| Compound | Symmetry | Theory | Remark | Result |
|---|---|---|---|---|
| Co2AuCuN | P4/mmm | TASK | another spin order may be lower | net moment per formula unit 3.25 μB |
| Eu2PBr | R-3m | GGA-PBEsol | - | magnetic moment 13.89 μB/formula unit |
| TiAl5 | P-62m | GGA-PBE | another spin order may be lower | magnetic moment 2.01 μB/formula unit |
| BeMn2Se2Te | P3m1 | GGA-PBEsol | not the ground state | magnetic moment 9.98 μB/formula unit |